First-principles data

Compound  Symmetry  System  Functional  Result
As2 Ba3 O8  R$\bar{3}$m, rhombohedral  -  hybrid DFT (HSE06)  computed smallest direct band-gap energy E$_g$,dir 6.49 eV; computed SOC-corrected band gap 6.27 eV
O6 Pt2 Ti1  Pbcn, orthorhombic  temperature: 300  r2SCAN+U  maximum directional κ$_L$ at 300 K from the r2SCAN+U phonon Boltzmann transport equation 33.03 W/m·K; orientation-averaged κ$_{ph}$ at 300 K with all elements monoisotopic (Boltzmann transport, r2SCAN with a Hubbard U correction) 27.88 W/m·K; four-phonon scattering fraction for heat-carrying modes at 300 K from the Boltzmann transport equation with r2SCAN+U 2.2 %; phonon mean free path at 50% cumulative lattice thermal conductivity at 300 K (BTE, r2SCAN+U) 138.7 nm; κ$_{ph}$,a (300 K, r2SCAN+U BTE) 28.23 W/m·K; lattice thermal conductivity along the b axis at 300 K (BTE, r2SCAN+U) 21.39 W/m·K